Computed values

crystal & symmetry & method & result \\
\hline
NbCrSe₄S & P2₁/m, #11 & r2SCAN+rVV10 & normalized first moment of the occupied S 3p projected density of states about EF -4.15 eV \\
Ta₈NiC₄S₈ & R3̄m, #166 & DFT (r2SCAN) & normalized first moment of the occupied S 3p projected density of states about EF -4.16 eV \\
VGaI₄ & P2/m, #10 & r2SCAN+U+rVV10 & normalized first moment of the occupied I 5p projected density of states about EF -3.30 eV \\
Y₈As₃Se₅ & R3̄m, #166 & DFT (r2SCAN) & normalized first moment of the occupied Se 4p projected density of states about EF -5.04 eV \\
rock-salt LaTe & Fm-3m & r2SCAN+rVV10 & normalized first moment of the occupied Te 5p projected density of states about EF -4.02 eV \\
Bi₄In₆Ba & P6̄m2, #187 & r2SCAN+rVV10 & normalized first moment of the occupied Bi 6s projected density of states about EF -10.67 eV; n(Bi 6p) per atom summed over filled states 3.4; normalized first moment of the occupied Bi 6p projected density of states about EF -2.64 eV \\
Ag5BiTe6 & C2/m & r2SCAN+rVV10 & normalized first moment of the occupied Te 5s projected density of states about EF -11.26 eV; n(Te 5p) per atom summed over filled states 4.5; normalized first moment of the occupied Te 5p projected density of states about EF -2.80 eV \\
Ag2SbSe2S & Cmc21 & r2SCAN+rVV10 & normalized first moment of the occupied Se 4p projected density of states about EF -2.64 eV; n(S 3p) per atom summed over filled states 4.7; normalized first moment of the occupied S 3p projected density of states about EF -2.72 eV \\
La₄BaS₅ & C2/m, #12 & r2SCAN+rVV10 & normalized first moment of the occupied S 3p projected density of states about EF -4.46 eV \\
Nb₂Ti₄C₃As₃ & C2/c, #15 & DFT (r2SCAN) & normalized first moment of the occupied As 4s projected density of states about EF -11.29 eV; n(As 4p) per atom summed over filled states 3.7; normalized first moment of the occupied As 4p projected density of states about EF -3.39 eV \\
Sn₂Hf₃ScC₂ & P3m1, #156 & DFT (r2SCAN) & normalized first moment of the occupied Sn 5p projected density of states about EF -3.12 eV; n(C 2p) per atom summed over filled states 3.4; normalized first moment of the occupied C 2p projected density of states about EF -3.45 eV \\
Rb4LiPa3Te8 & R-3m & r2SCAN+rVV10 & normalized first moment of the occupied Te 5s projected density of states about EF -11.12 eV; n(Te 5p) per atom summed over filled states 4.7; normalized first moment of the occupied Te 5p projected density of states about EF -2.77 eV \\
Cu₂YTe₃ & C2/m, #12 & r2SCAN+rVV10 & normalized first moment of the occupied Te 5p projected density of states about EF -2.50 eV \\
La₅SrTe₈ & I4̄, #82 & r2SCAN+rVV10 & normalized first moment of the occupied Te 5p projected density of states about EF -3.78 eV \\
TiGeTe & P4/nmm, #129 & r2SCAN+rVV10 & normalized first moment of the occupied Te 5s projected density of states about EF -11.55 eV; n(Te 5p) per atom summed over filled states 4.4; normalized first moment of the occupied Te 5p projected density of states about EF -3.17 eV \\
U₂AgNa₃S₆ & C2/m, #12 & DFT (r2SCAN) & normalized first moment of the occupied S 3p projected density of states about EF -3.31 eV \\
La₃BaTe₄ & Cmmm, #65 & r2SCAN+rVV10 & normalized first moment of the occupied Te 5s projected density of states about EF -12.09 eV; n(Te 5p) per atom summed over filled states 4.6; normalized first moment of the occupied Te 5p projected density of states about EF -3.84 eV \\
La₆SiAs₂Te₃ & C2/m, #12 & r2SCAN+rVV10 & normalized first moment of the occupied Te 5p projected density of states about EF -3.55 eV \\
K5Pb2S5 & C2/m & r2SCAN+rVV10 & normalized first moment of the occupied S 3p projected density of states about EF -2.30 eV \\
Rb3Na2US6 & C2/m & r2SCAN+rVV10 & normalized first moment of the occupied S 3p projected density of states about EF -1.28 eV \\
La₅BaSb₆ & C2/m, #12 & r2SCAN+rVV10 & normalized first moment of the occupied Sb 5s projected density of states about EF -7.95 eV; n(Sb 5p) per atom summed over filled states 4.0; normalized first moment of the occupied Sb 5p projected density of states about EF -1.13 eV \\
Ni₂GeSe₃ & Imm2, #44 & DFT (r2SCAN) & normalized first moment of the occupied Se 4p projected density of states about EF -4.49 eV \\
CsCl-type plutonium monotelluride & - & r2SCAN+rVV10 & normalized first moment of the occupied Te 5p projected density of states about EF -3.37 eV \\
tsumoite (bismuth monotelluride) & - & r2SCAN+rVV10 & normalized first moment of the occupied Te 5p projected density of states about EF -3.00 eV \\